{"formula": "amorphous Si–Al–Hf–O–N (16.2 at.% Si, 12.5 at.% Al, 11.7 at.% Hf, 29.8 at.% O and 29.8 at.% N)", "xc": "r2SCAN+rVV10", "remark": "a learned potential made the glass; this method failed its lab check; its conductivities tend to be low", "AF thermal conductivity at 100 K [W/(m·K)]": 0.347, "AF thermal conductivity at 150 K [W/(m·K)]": 0.524, "AF thermal conductivity at 200 K [W/(m·K)]": 0.663, "AF thermal conductivity at 250 K [W/(m·K)]": 0.768, "AF thermal conductivity at 400 K [W/(m·K)]": 0.954, "AF thermal conductivity at 500 K [W/(m·K)]": 1.02}